DFT results

r2SCAN meta-GGA predicts that Si2P2S in Imm2 has a density of 2.45 g/cm³, an energy above competing phases of 20 meV/atom and a cohesive energy of 4.14 eV/atom.

r2SCAN meta-GGA predicts that rhombohedral chromium(III) sulfide in R-3 (evaluated at temperature T = 300 K) has a cubic forces at classical thermal displacements percent of harmonic of 16, a four phonon percent of heat carrying phonons scattering of 4 and a tunnelling percent of conductivity of 1.

HSE06 with spin–orbit coupling gives p-type carriers in AgMgInSe3 in Cm a Seebeck coefficient at 900 K (doping 1e+18 per cm³) of 677 μV/K, a Seebeck coefficient at 900 K (doping 1e+19 per cm³) of 483 μV/K, a Seebeck coefficient at 900 K (doping 1e+20 per cm³) of 285 μV/K and a Seebeck coefficient at 900 K (doping 1e+21 per cm³) of 99 μV/K.

HSE06 hybrid DFT predicts that RbAg2ZnF8 in P-1 has a calculated band gap of 0.00 eV.